Calculated properties

Within DFT-r2SCAN, Mg2HfPd3 in Cmmm is found to have an E_hull of 17 meV per atom, a cohesive energy of the solid of 4.38 eV/atom, a density of states at the Fermi energy of 0.41 per eV per atom, a γ_bare of 5.82 mJ/(mol K²), a volumetric mass density of 9.01 g/cc and a DFT+SOC formation energy of -0.702 eV/atom.

Within r²SCAN+rVV10, monoclinic Ti4FeTe8 in C2/m is found to have an E_hull of 41 meV per atom, a cohesive energy of the solid of 4.16 eV/atom, a density of states at the Fermi energy of 0.45 per eV per atom, a γ_bare of 13.8 mJ/(mol K²), a volumetric mass density of 6.42 g/cc and a DFT+SOC formation energy of -0.721 eV/atom.

Within DFT-PBEsol, CuPt-ordered Ga2PAs in R3m is found to have a min. optical phonon freq. at Γ (imag. as negative) of 66.57 cm-1, a mean linear thermal expansivity at room temperature of 5.901 ppm/°C, a linear thermal expansion coefficient perpendicular to the c axis at room temperature of 5.901 ppm/°C, a linear thermal expansion coefficient parallel to the c axis at room temperature of 5.902 ppm/°C, a Grüneisen coefficient at a temperature of 300 K of 0.770 and a heat capacity C_p at room temperature of 90.72 J/(mol K). Measurements on GaP0.5As0.5 (alloy, F-43m) find a linear thermal expansion coefficient of 5.91 10⁻⁶/K (lattice constant measurements).

Within DFT-r2SCAN, orthorhombic In2ZnPt2PdHf3 in Amm2 is found to have an E_hull of 0.0 meV per atom, a cohesive energy of the solid of 5.34 eV/atom, a density of states at the Fermi energy of 0.23 per eV per atom, a γ_bare of 4.77 mJ/(mol K²), a volumetric mass density of 13.33 g/cc and a DFT+SOC formation energy of -0.809 eV/atom.

Within DFT-r2SCAN, tetragonal CrMoW2 in P4/mmm is found to have an E_hull of 109 meV per atom, a cohesive energy of the solid of 6.16 eV/atom, a density of states at the Fermi energy of 0.51 per eV per atom, a γ_bare of 4.84 mJ/(mol K²), a volumetric mass density of 14.51 g/cc and a DFT+SOC formation energy of 0.112 eV/atom.

Zr2InN in P63/mmc was studied in DFT-r2SCAN, where its constant-volume heat capacity at 50 K equals 21.6 J/(mol K), its constant-volume heat capacity at 100 K equals 50.8 J/(mol K), its constant-volume heat capacity at 200 K equals 76.8 J/(mol K), its constant-volume heat capacity at 298 K equals 87.2 J/(mol K), its constant-volume heat capacity at 600 K equals 96.4 J/(mol K) and its constant-volume heat capacity at 1000 K equals 98.4 J/(mol K).

orthorhombic ReSrO2N in Pmma was studied in DFT-r2SCAN, where its E_hull equals 0.0 meV per atom, its cohesive energy of the solid equals 5.87 eV/atom, its density of states at the Fermi energy equals 0.24 per eV per atom, its γ_bare equals 2.85 mJ/(mol K²), its volumetric mass density equals 8.63 g/cc and its DFT+SOC formation energy equals -1.894 eV/atom.

monoclinic Sr5Ba24 in Cm was studied in DFT-r2SCAN, where its E_hull equals 59 meV per atom, its cohesive energy of the solid equals 1.96 eV/atom, its density of states at the Fermi energy equals 0.84 per eV per atom, its γ_bare equals 57.1 mJ/(mol K²) and its volumetric mass density equals 3.29 g/cc.

tetragonal MoYGe in P4/nmm was studied in PBEsol+DMFT, where its electronic heat capacity coefficient equals 7.329 mJ/(mol K²).

rhombohedral BaY3B4O12 in R32 was studied in DFT-r2SCAN, where its constant-volume heat capacity at 50 K equals 72 J/(mol K), its constant-volume heat capacity at 100 K equals 166 J/(mol K), its constant-volume heat capacity at 200 K equals 276 J/(mol K), its constant-volume heat capacity at 298 K equals 340 J/(mol K), its constant-volume heat capacity at 600 K equals 432 J/(mol K) and its constant-volume heat capacity at 1000 K equals 470 J/(mol K).

CrCo5 in C2/m was studied in PBEsol+DMFT, where its electronic heat capacity coefficient equals 39.744 mJ/(mol K²).

Within DFT-r2SCAN, Ba5Rh3N3 in P-62m is found to have an E_hull of 5 meV per atom, a cohesive energy of the solid of 4.27 eV/atom, a density of states at the Fermi energy of 0.47 per eV per atom, a γ_bare of 12.3 mJ/(mol K²) and a volumetric mass density of 6.50 g/cc.

Within DFT-r2SCAN, monoclinic AuAsO3 in C2/m is found to have a constant-volume heat capacity at 50 K of 18.5 J/(mol K), a constant-volume heat capacity at 100 K of 38.5 J/(mol K), a constant-volume heat capacity at 200 K of 71.0 J/(mol K), a constant-volume heat capacity at 298 K of 91.0 J/(mol K), a constant-volume heat capacity at 600 K of 114.0 J/(mol K) and a constant-volume heat capacity at 1000 K of 120.5 J/(mol K).

Within DFT-r2SCAN, orthorhombic SnZnMg14 in Amm2 is found to have an E_hull of 55 meV per atom, a cohesive energy of the solid of 1.80 eV/atom, a density of states at the Fermi energy of 0.39 per eV per atom, a γ_bare of 14.9 mJ/(mol K²), a volumetric mass density of 2.48 g/cc and a DFT+SOC formation energy of -0.010 eV/atom.

cubic Y3KF10 was studied in DFT-r2SCAN, where its constant-volume heat capacity at 50 K equals 56 J/(mol K), its constant-volume heat capacity at 100 K equals 151 J/(mol K), its constant-volume heat capacity at 200 K equals 262 J/(mol K), its constant-volume heat capacity at 298 K equals 304 J/(mol K), its constant-volume heat capacity at 600 K equals 336 J/(mol K) and its constant-volume heat capacity at 1000 K equals 344 J/(mol K).

monoclinic NiYSrSe3 in C2/m was studied in DFT-r2SCAN, where its E_hull equals 71 meV per atom, its cohesive energy of the solid equals 4.74 eV/atom, its density of states at the Fermi energy equals 0.23 per eV per atom, its γ_bare equals 3.24 mJ/(mol K²) and its volumetric mass density equals 5.38 g/cc.

orthorhombic Al3AuRu2 in Cmmm was studied in PBEsol+DMFT, where its electronic heat capacity coefficient equals 2.736 mJ/(mol K²).

Within DFT-r2SCAN, olivine-type GdNaGeO4 is found to have a lattice vibrational entropy at 50 K of 11.2 J/(mol K), a lattice vibrational entropy at 100 K of 41.3 J/(mol K), a lattice vibrational entropy at 200 K of 102.9 J/(mol K), a lattice vibrational entropy at 298 K of 152.6 J/(mol K), a lattice vibrational entropy at 600 K of 258.3 J/(mol K) and a lattice vibrational entropy at 1000 K of 343.7 J/(mol K).

Within DFT-r2SCAN, tetragonal ordered Hf1.5Ti0.5Rh in P4/mmm is found to have an E_hull of 25 meV per atom, a cohesive energy of the solid of 6.40 eV/atom, a density of states at the Fermi energy of 0.59 per eV per atom, a γ_bare of 4.17 mJ/(mol K²), a volumetric mass density of 12.12 g/cc and a DFT+SOC formation energy of -0.630 eV/atom.

orthorhombic Al3ZnIr4 in Pmmm was studied in a learned potential, quasi-harmonic to first order, at constant pressure, without any electrons' part, on a structure that the potential relaxed and DFT didn't, where its heat capacity at constant pressure at 300 K by a learned potential equals 182.4 J/(mol K).

Ti2Fe3Al in P4/mmm was studied in PBEsol+DMFT, where its electronic heat capacity coefficient equals 19.026 mJ/(mol K²).

NaBa2Sr2SiS4 in I-4 was studied in r²SCAN, harmonic, at constant volume, where its harmonic phonon specific heat C_ph at 298 K using the r2SCAN functional equals 236 J/(mol K).

trigonal CoMgK2H6 in P-3m1 was studied in PBEsol+DMFT, where its electronic heat capacity coefficient equals 9.09 mJ/(mol K²).

NbMnFeAl in F-43m was studied in PBEsol+DMFT, where its electronic heat capacity coefficient equals 25.848 mJ/(mol K²).